{"compound": "GaAl₄N₅", "space_group": "Imm2", "method": "DFT-HSE06", "unit-cell volume [Å³]": 211.5, "number of atoms in the cell": 20, "volume per atom [Å³]": 10.58}
{"compound": "NiGeO4", "space_group": "I41md", "method": "r2SCAN+U", "cell volume [Å³]": 215.8, "number of atoms in the cell": 24}
{"compound": "YScAl₂O₆", "space_group": "R3", "method": "SevenNet-l3i5 (machine-learned potential)", "volume of the unit cell (hexagonal axes, 30 atoms) [Å³]": 327.1}
{"compound": "Na₂LaNdO₄", "space_group": "I4̄m2", "method": "DFT-PBEsol", "unit cell volume [Å³]": 247.8, "number of atoms in the cell": 16}